DFT results

Crystal, Space group, Functional, Result
Tl2Ba2CaCu2O8, I4/mmm, PBE+D3, conventional cell volume 444.0 Å³; number of formula units Z 2
intermetallic TaPdPt2, Pmmn, r2SCAN, unit cell volume 123.4 Å³; number of atoms in the cell 8
CsCa3Nb8O16, P2/c, r2SCAN, cell volume (56 atoms) 754.3 Å³
magnesium zinc arsenide Mg5ZnAs4, C2, r2SCAN+rVV10, unit cell volume (20 atoms) 432.8 Å³
BaBS3, P1, r2SCAN, conventional cell volume (Z = 2) 257.7 Å³; volume per atom 25.77 Å³
Fe4PSe3, P4mm, r2SCAN+rVV10, conventional cell volume 161.2 Å³; number of formula units Z 1
indium gallium arsenide InGaAs2, P3m1, r2SCAN, unit cell volume 307.3 Å³; number of atoms in the cell 12; volume per atom 25.61 Å³
Zn3Cd3S4Se2, Cm, r2SCAN, volume of the conventional unit cell 559.8 Å³; number of atoms in the cell 24; volume per atom 23.33 Å³
C2N2S3, Pnma, rVV10, unit cell volume 524.8 Å³; number of formula units Z 4; volume per atom 18.74 Å³
3R-copper indium oxide, -, PBE, unit cell volume (hexagonal axes) 171.3 Å³; number of formula units Z 3
MgZnBeS3, Cc, r2SCAN+rVV10, volume of the unit cell 442.8 Å³; number of formula units Z 4
titanium manganese nitride Ti5Mn7N2, I-4m2, r2SCAN, unit cell volume (56 atoms) 719.6 Å³
potassium cuprate(III), Cmcm, PBE, volume of the conventional unit cell (Z = 4) 326.4 Å³
trimagnesium diantimonide, I4_1/acd, r2SCAN, volume of the conventional unit cell 4707 Å³; number of formula units Z 32
B1 scandium monoselenide, -, PBEsol, unit cell volume (8 atoms) 157.6 Å³
zirconium tantalum hafnium nitride Zr2TaHfN4, P-6m2, PBEsol, conventional cell volume 90.43 Å³; number of atoms in the cell 8
MnNi12Si12, Pmmm, r2SCAN, unit cell volume (Z = 1) 302.2 Å³; volume per atom 12.09 Å³
Hf7SiO16, F-43m, r2SCAN, unit cell volume 1035 Å³; number of formula units Z 4; volume per atom 10.78 Å³
trisilver arsenate, P-43n, r2SCAN, unit-cell volume (16 atoms) 231.4 Å³
Pd3Y2AlI2, I-4m2, PBE+D3(BJ), volume of the unit cell 401.8 Å³; number of formula units Z 2
NaCo4S5, R-3m, r2SCAN, "unit cell volume (hexagonal axes, 30 atoms) 483.6 Å³"
ZrMo4STe9, Cm, rVV10, volume of the unit cell 801.4 Å³; number of formula units Z 2; volume per atom 26.71 Å³
InGeAlTe3, P3m1, PBEsol, unit cell volume (6 atoms) 160.9 Å³
zirconium dodecaboride, Fm-3m, MACE-MPA-0 (machine-learned potential), unit cell volume 407.3 Å³; number of formula units Z 4